Calculated properties

According to r2SCAN meta-GGA, Sc2Zr2BiAs (I4mm) has a unit cell volume of 264.8 Å³ and a number of atoms in the cell of 12.
According to DFT (PBEsol), La4N2S2Se (C2/m, monoclinic) has a unit cell volume (18 atoms) of 448.9 Å³ and a volume per atom of 24.94 Å³.
At the SevenNet-l3i5 (machine-learned potential) level, SnZrHf2O8 (R3m, rhombohedral) shows a unit cell volume (hexagonal axes) of 401.8 Å³, a number of formula units Z of 3 and a volume per atom of 11.16 Å³.
According to optB88-vdW, zinc-blende cobalt mononitride has a unit cell volume of 77.48 Å³ and a number of formula units Z of 4.
According to GFN1-xTB (tight binding), ordered Si0.375Ge0.625 (P3m1, trigonal) has a unit cell volume (8 atoms) of 187.4 Å³ and a volume per atom of 23.43 Å³.
According to DFT (PBEsol), ZnFe2MnN (P4/mmm, tetragonal) has a unit cell volume (5 atoms) of 50.91 Å³.
At the rev-vdW-DF2 level, Al5InGa2Te2Se6 (Pm) shows a unit cell volume of 430.8 Å³ and a number of atoms in the cell of 16.
According to DFT (PBEsol), BaGa2O4 (Fd-3m) has a unit cell volume (Z = 8) of 749.8 Å³.
According to rVV10, WTaS2Se2 (P-3m1, trigonal) has a unit cell volume (Z = 2) of 248.1 Å³ and a volume per atom of 20.67 Å³.
At the DFT (PBEsol) level, Rb2Sc2F4Br3Cl (I4mm) shows a unit cell volume (Z = 2) of 581.8 Å³.
At the PET-MAD-S 1.6 (machine-learned potential) level, Al3Rh (P63/mmc, hexagonal) shows a unit cell volume of 121.7 Å³, a number of atoms in the cell of 8 and a volume per atom of 15.21 Å³.
According to r2SCAN meta-GGA, TaMnSi (Pnma) has a unit cell volume of 166.4 Å³ and a number of formula units Z of 4.
According to r²SCAN+U, MoCrKF7 (Cm, monoclinic) has a unit cell volume (Z = 2) of 274.0 Å³ and a volume per atom of 13.70 Å³.
At the DFT (PBEsol) level, MgCuAgSc (F-43m, cubic) shows a unit cell volume of 274.0 Å³, a number of formula units Z of 4 and a volume per atom of 17.12 Å³.
According to AM05, lutetium oxide (Lu2O3) (R-3, rhombohedral) has a unit cell volume (hexagonal axes, 30 atoms) of 418.1 Å³.
According to HSE06 hybrid DFT, Pb2CdMgSb4 (I-4, tetragonal) has a unit cell volume of 581.5 Å³ and a number of formula units Z of 2.
According to r2SCAN meta-GGA, PtSi2O6 (P-1, triclinic) has a unit cell volume (Z = 2) of 228.1 Å³.
According to rigid-ion Morse (force field), ZnMg6O7 (R-3m, rhombohedral) has a unit cell volume (hexagonal axes, Z = 3) of 397.3 Å³.
At the PET-OMAD-S (machine-learned potential) level, Na3In3SeS5 (P31m) shows a unit cell volume (Z = 1) of 257.5 Å³ and a volume per atom of 21.46 Å³.
According to DFT (PBE), BiLiS2 (P4/mmm, tetragonal) has a unit cell volume of 87.42 Å³ and a number of atoms in the cell of 4.
At the r2SCAN meta-GGA level, Rh3Fe2 (P-3m1, trigonal) shows a unit cell volume (Z = 1) of 67.75 Å³.
According to HSE06 hybrid DFT, lithium azide (LiN3) (C2/m, monoclinic) has a unit cell volume of 88.21 Å³, a number of atoms in the cell of 8 and a volume per atom of 11.03 Å³.
According to r²SCAN+U, Ni3Hg2F15 (P1, triclinic) has a unit cell volume (20 atoms) of 246.6 Å³ and a volume per atom of 12.33 Å³.
At the r²SCAN+rVV10 level, Zr3S5Se (R3, rhombohedral) shows a unit cell volume (hexagonal axes, 27 atoms) of 631.0 Å³ and a volume per atom of 23.37 Å³.
At the r2SCAN meta-GGA level, coesite (SiO2) (C2/c) shows a unit cell volume (Z = 16) of 550.7 Å³.
According to HSE06+D3, cesium dichloroiodide (CsICl2) (R-3m, rhombohedral) has a unit cell volume (hexagonal axes) of 409.2 Å³, a number of atoms in the cell of 12 and a volume per atom of 34.10 Å³.
At the r2SCAN meta-GGA level, Ga4PAs2Sb (R3m, rhombohedral) shows a unit cell volume (hexagonal axes, 24 atoms) of 565.5 Å³.
At the DFT (PBEsol) level, Rh2ScSi2 (I4/mmm, tetragonal) shows a unit cell volume (10 atoms) of 152.8 Å³.
According to DFT (PBEsol), CuPt2 (Fd-3m, cubic) has a unit cell volume of 382.2 Å³ and a number of formula units Z of 8.
At the r2SCAN meta-GGA level, Cu3LaSi (Cmcm, orthorhombic) shows a unit cell volume of 343.8 Å³, a number of atoms in the cell of 20 and a volume per atom of 17.19 Å³.
At the AM05 level, Na4KRb3S4 (I4mm, tetragonal) shows a unit cell volume of 661.4 Å³ and a number of formula units Z of 2.
At the SevenNet-l3i5 (machine-learned potential) level, NiCoB2 (Pm, monoclinic) shows a unit cell volume (4 atoms) of 31.69 Å³.